DFT results

B11 TiAg [P4/nmm]
functional: r2SCAN
remark: doubtful: the average over energy may be far from the value at the Fermi level itself, and can even change the other way
density of states N(E) averaged over approximately E_F ± 0.2 eV: 0.411 states/eV per atom

Cr5Te2Se6 [C2/m, monoclinic]
functional: r2SCAN
Fermi-level density of states: 0.21 per eV per atom

Mo10Ag6O33 [P-1, triclinic], interstitial hydrogen
functional: r2SCAN with HSE06 band edges
remark: further charges may be stable
number of unpaired electrons (q = +1): 0.00
number of unpaired electrons (q = 0): 1

GaBi25O39 [P1, triclinic], fluorine-for-oxygen substitution, Wyck. 1a, frac. coords. 0.97 0.59 0.1
functional: HSE06
(1-/1+) charge transition level above the VBM: 3.10 eV
(1-/1+) charge transition level below the CBM: 0.32 eV

In3TlBr8 [C2/m, monoclinic]
functional: r2SCAN+rVV10
n-type DOS effective mass: 1.8 m_0
conduction band effective density of states N_c at 300 K: 6e+19 cm⁻³
energy separation to the next conduction band: 0.17 eV
hole effective mass: 4.3 m_0
density-of-states mass m_d* for holes: 8.9 m_0
effective density of states for holes at T = 300 K: 6.6e+20 cm⁻³

RuNiCa2Si2 [P-4m2, tetragonal]
functional: r2SCAN
V/N: 19.0 A^3/atom

cobalt-niobium-iron glass (73 at.% Co, 19 at.% Nb and 8 at.% Fe)
functional: r2SCAN
remark: a learned potential made the glass
density: 8.811 g/cm³
mean coordination number (MCN): 12.59
average bond distance: 2.602 Å
formation energy E_f: 0.074 eV/atom

GaInAg2Te4 [I-42m, tetragonal], (102) facet, terminated by GaInAg2Te4 over GaInAg2Te4, from the bulk band edges
functional: r2SCAN+rVV10
surface EA: 4.82 eV